compound, symmetry, functional, result
Ag3Sc3HfTe8, "R-3m, no. 166", r²SCAN shifted to the HSE06 gap + spin-orbit coupling, calculated offset of the absorption onset above the band gap 0.67 eV; direct-transition absorption onset at α = 10 × 10⁴ cm⁻¹ 1.71 eV; α_direct at λ = 589 nm 31 per μm; ideal PCE at 0.5 μm absorber thickness (direct transitions only) 9.1 %
Ca2GaGeN, "P21/m, no. 11", r²SCAN, avg. on-site spring constant k of Ca 86 N/m; avg. on-site spring constant k of Ga 193 N/m; avg. on-site spring constant k of Ge 119 N/m; avg. on-site spring constant k of N 153 N/m
Pd3Tl2Sb, "Cmcm, no. 63", "r²SCAN, intrinsic part, bands filled at 300 K", r2SCAN spin Hall conductivity with spin polarization parallel to the spin current 377 ħ/e S/cm; r2SCAN SHC 298 ħ/e S/cm
TiVO3, "R-3, no. 148", r²SCAN+U, energy above the hull (EAH) 0.0 meV per atom; ρ_calc 4.65 g cm⁻³